Crystal & Symmetry & Functional & Result \\
\hline
RbFe2Cl6 & P-6m2 & r2SCAN+U & unit cell volume 257.1 Å³; number of formula units Z 1 \\
chalcopyrite copper gallium diselenide & - & PET-OMat-S (machine-learned potential) & cell volume V 361.9 Å³; number of atoms in the cell 16 \\
Cs2LiInF6 & P-3m1 & r2SCAN+D3(BJ) & unit-cell volume 180.0 Å³; number of atoms in the cell 10 \\
π-phase Mg$_3$FeAl$_9$Si$_5$ & - & r2SCAN meta-GGA & unit-cell volume (18 atoms) 294.7 Å³ \\
SnGe & No. 186 & SevenNet-0 (machine-learned potential) & unit cell volume 120.0 Å³; number of formula units Z 2 \\
Ga$_4$N$_2$AsSb & No. 25 & PET-MAD-S 1.6 (machine-learned potential) & unit-cell volume 143.4 Å³; number of atoms in the cell 8 \\
LuRh$_3$H$_4$ & No. 221 & DFT (PBE) & unit cell volume (Z = 1) 72.64 Å³ \\
V5Ir & Cmmm & PET-OMAD-S (machine-learned potential) & conventional cell volume 155.9 Å³; number of atoms in the cell 12 \\
InAl$_3$SbAs$_3$ & No. 156 & PET-MAD-S 1.6 (machine-learned potential) & volume of the conventional unit cell 206.7 Å³; number of formula units Z 1 \\
Cu$_3$Fe$_2$Co & No. 6 & DFT (PBEsol) & unit cell volume 66.90 Å³; number of formula units Z 1 \\
NaBa$_2$Sr$_2$B$_3$N$_6$ & No. 69 & SevenNet-l3i5 (machine-learned potential) & unit cell volume (56 atoms) 938.5 Å³ \\
LaZr$_3$ & No. 123 & r2SCAN meta-GGA & unit-cell volume 104.7 Å³; number of atoms in the cell 4; volume per atom 26.18 Å³ \\
FePt$_2$Ni & No. 123 & HSE06 hybrid DFT & conventional cell volume (Z = 1) 55.11 Å³; volume per atom 13.78 Å³ \\
Ti$_3$TaCu$_3$ & No. 160 & DFT (PBEsol) & volume of the conventional unit cell (hexagonal axes) 311.4 Å³; number of atoms in the cell 21 \\
F₆RaSn & R3̄ & r2SCAN+D3(BJ) & unit-cell volume (hexagonal axes, Z = 3) 365.2 Å³ \\
Ba$_4$PO & No. 10 & BEEF-vdW & unit cell volume (6 atoms) 248.9 Å³; volume per atom 41.48 Å³ \\
TiNbO$_4$ & No. 65 & r2SCAN meta-GGA & volume of the conventional unit cell 133.3 Å³; number of atoms in the cell 12; volume per atom 11.11 Å³ \\
In$_2$Ga$_4$Te$_3$S$_3$ & No. 8 & rev-vdW-DF2 & volume of the unit cell (24 atoms) 650.4 Å³ \\
GaB$_5$P$_6$ & No. 157 & DFT (PBEsol) & unit cell volume (Z = 1) 152.9 Å³; volume per atom 12.74 Å³ \\
Cs$_2$RhOCl$_5$ & No. 63 & r2SCAN+rVV10 & conventional cell volume (Z = 4) 981.7 Å³ \\
YCuNiGe$_2$ & No. 119 & r2SCAN meta-GGA & volume of the unit cell (Z = 2) 162.6 Å³ \\
PdAl & No. 166 & DFT-LDA & unit cell volume (hexagonal axes, Z = 3) 82.65 Å³; volume per atom 13.78 Å³ \\
ErPt$_2$ & No. 227 & vdW-DF-cx & cell volume V (24 atoms) 433.4 Å³; volume per atom 18.06 Å³ \\
FeB-type YPt & Pnma & PET-OMat-S (machine-learned potential) & volume of the conventional unit cell (8 atoms) 178.7 Å³ \\